{"compound": "Zr4PdAu", "space_group": "P4/mmm", "method": "r2SCAN+SOC", "unit cell volume [Å³]": 123.3, "number of atoms in the cell": 6}
{"compound": "monoclinic RhTi2Se4", "space_group": "C2/m", "method": "DFT (r2SCAN)", "cell volume [Å³]": 266.8, "number of formula units Z": 2}
{"compound": "monoclinic Ta2AsPO10", "space_group": "C2", "method": "PET-OMat-S (machine-learned potential)", "volume of the conventional unit cell [Å³]": 391.6, "number of formula units Z": 2, "volume per atom [Å³]": 13.99}
{"compound": "YMn2Ge2C", "space_group": "P4/mmm", "method": "DFT (PBE)", "conventional cell volume [Å³]": 83.72, "number of atoms in the cell": 6}
{"compound": "tetragonal Sn5OS4", "space_group": "I4/mmm", "method": "MACE-MPA-0 (machine-learned potential)", "unit-cell volume (Z = 2) [Å³]": 476.1}
{"compound": "CdZn2O3", "space_group": "P3m1", "method": "DFT (PBEsol)", "unit cell volume [Å³]": 158.5, "number of formula units Z": 2}
{"compound": "monoclinic CuNbO3", "space_group": "P21/c", "method": "DFT (r2SCAN)", "volume of the conventional unit cell (Z = 4) [Å³]": 221.2}
{"compound": "tetragonal GaZrTaO6", "space_group": "P42nm", "method": "PBE+D3", "unit cell volume (Z = 2) [Å³]": 209.5, "volume per atom [Å³]": 11.64}
{"compound": "SrCaTiMnO6", "space_group": "Pmmm", "method": "DFT (PBEsol)", "volume of the unit cell [Å³]": 110.4, "number of atoms in the cell": 10, "volume per atom [Å³]": 11.04}
{"compound": "NaAu3ZrSe4", "space_group": "P-43m", "method": "DFT (r2SCAN)", "unit-cell volume [Å³]": 242.0, "number of atoms in the cell": 9}
{"compound": "orthorhombic Zr2MoSi6", "space_group": "C222", "method": "PET-OMat-S (machine-learned potential)", "unit cell volume [Å³]": 279.3, "number of atoms in the cell": 18}
{"compound": "SrB2", "space_group": "P6/mmm", "method": "RPBE", "conventional cell volume [Å³]": 43.09, "number of atoms in the cell": 3}